Calculated properties

When SiGe2N4 (P21/m) is calculated with DFT-PBEsol, the cell volume V is 163.8 Å³ and the number of atoms in the cell is 14.
We ran LAK on Hf2CO (P4/nmm) (remark: doubtful: it relaxed to a cell whose proportions differ from the given one's by over 8%) and found that its conventional cell volume (8 atoms) is 103.6 Å³.
When BiSn3Se6 (P21/m) is calculated with r2SCAN+rVV10, the cell volume V (Z = 2) is 550.2 Å³.
We ran DFT-r2SCAN on CsSiH (P21/m) and found that its cell volume V is 162.2 Å³ and its number of formula units Z is 2.